Simulation summary

tetragonal Ti₂OsIr₅B (P4/nmm, no. 129) by GGA-PBE → unit-cell volume 250.4 Å³, number of atoms in the cell 18
monoclinic Tl₃Bi₃Te₅Se (Cm, no. 8) by r²SCAN → cell volume V (Z = 2) 845.2 Å³
orthorhombic Ca₆BiSb₃ (Cmc2₁, no. 36) by r2SCAN+rVV10 → volume of the conventional unit cell 1430 Å³, number of formula units Z 4
orthorhombic Li₂CdSnS₄ (Pmn2₁, no. 31) by GGA-PBEsol → cell volume V (16 atoms) 357.5 Å³, volume per atom 22.34 Å³